First-principles data

r2SCAN+rVV10 predicts that orthorhombic Ba2Si (Pnma) has a density of 4.44 g/cm³, an energy above competing phases of -40 meV/atom and a cohesive energy of 3.56 eV/atom.
PBEsol gives zinc-blende InP (F-43m) a mean electron mass of 0.04 electron masses. When InP (F-43m) is measured, the electron mass is 0.077 m_e (at Γ).
rev-vdW-DF2 predicts that hexagonal ZrCl3 (P63/mcm) has a net moment of 0.00 μB per atom.
PBE gives hexagonal V5Si3B (P63/mcm) a density of 5.34 g/cm³, an energy above competing phases of 3 meV/atom, a cohesive energy of 5.85 eV/atom and a states at Fermi level of 0.63 per eV per atom.
r2SCAN+U gives cubic MnSrO3 (Pm-3m) an energy of formation of -2.51 eV per atom.
PBEsol predicts that cubic SiP3 (Im-3m) has an energy of formation of -0.05 eV per atom.
LDA predicts that cubic Li8S3O (Pm-3m) (remark: doubtful: it includes the strain energy of another functional's geometry) has an energy of mixing from Li2O and Li2S in the Fm-3m structure of 80.05 meV/atom.
r²SCAN predicts that rhombohedral Eu2PH (R-3m) has a net moment of 3.50 μB per atom.
r2SCAN with the coupling to phonons predicts that ZrTi2Tc2 (I4/mmm) has a Sommerfeld coefficient γ in r2SCAN of 15.82 mJ/(mol K²).
r²SCAN predicts that hexagonal Cr2Tl6O7 (P-6) has a density of 7.84 g/cm³, an energy above competing phases of 150 meV/atom, a cohesive energy of 3.80 eV/atom and a states at Fermi level of 0.21 per eV per atom.
SevenNet-0 (machine-learned potential) gives rhombohedral NaAsCO (R3m) (remark: doubtful: it relaxed to a cell whose proportions differ from the given one's by over 8%) a volume of 36.4 Å³ per atom.
PBE gives orthorhombic ZnMgSSe (Pmm2) ((010)-plane biaxial strain: +1.6%) a hole mass (harmonic mean over directions) of 0.403 m_e, an energy relative to the unstrained cell of 3.471 meV/atom and a mean in-plane stress, positive in tension of 1.579 GPa.